Simulation summary

According to r²SCAN+D3(BJ), Cs2AgAlCl6 [Fm-3m] has a unit cell volume (40 atoms) of 1050 Å³.
At the r²SCAN+rVV10 level, hexagonal TiRuAs [P-62m, #189] shows a unit cell volume (Z = 3) of 133.1 Å³ and a volume per atom of 14.79 Å³.
According to r2SCAN, monoclinic RbCl2F [Cm, #8] has a unit cell volume (Z = 2) of 251.2 Å³.
At the r²SCAN+rVV10 level, monoclinic CaSiO3 [P2_1/c, #14] shows a unit cell volume of 484.8 Å³, a number of formula units Z of 8 and a volume per atom of 12.12 Å³.
According to r²SCAN0, YAG (Y3Al5O12) has a unit cell volume of 1704 Å³, a number of formula units Z of 8 and a volume per atom of 10.65 Å³.
According to PET-OMat-S (machine-learned potential), orthorhombic Ta3Ru [Immm, #71] has a unit cell volume (8 atoms) of 136.2 Å³.
At the r2SCAN level, orthorhombic ScVO4 [Cmcm, #63] shows a unit cell volume (Z = 4) of 314.3 Å³ and a volume per atom of 13.09 Å³.
According to r2SCAN, trigonal SrVTeO6 [P312, #149] has a unit cell volume of 123.6 Å³ and a number of formula units Z of 1.
According to MACE-MPA-0+D3(BJ) (machine-learned potential), rhombohedral GaInO3 [R-3, #148] has a unit cell volume (hexagonal axes) of 340.2 Å³ and a number of atoms in the cell of 30.
At the r²SCAN+rVV10 level, tetragonal TlAg2PS4 [I-42m, #121] shows a unit cell volume of 354.6 Å³ and a number of atoms in the cell of 16.
According to PBEsol, fluorite-type CoSi2 [Fm-3m] has a unit cell volume (12 atoms) of 149.9 Å³.
According to MACE-MPA-0 (machine-learned potential), monoclinic Mg2CdZnSe4 [Cm, #8] has a unit cell volume of 432.2 Å³, a number of formula units Z of 2 and a volume per atom of 27.01 Å³.
According to PET-MAD-S 1.6+D3(BJ) (machine-learned potential), triclinic Mo3Se2S4 [P1, #1] has a unit cell volume (9 atoms) of 169.6 Å³ and a volume per atom of 18.85 Å³.
According to LAK, rock-salt CsH [Fm-3m] has a unit cell volume of 258.4 Å³ and a number of atoms in the cell of 8.
At the r2SCAN level, CeCo2Ge2 [I4/mmm] shows a unit cell volume (10 atoms) of 165.4 Å³.
According to r²SCAN+rVV10, tetragonal Cs2SrH4 [I4/mmm, #139] has a unit cell volume (14 atoms) of 357.1 Å³ and a volume per atom of 25.51 Å³.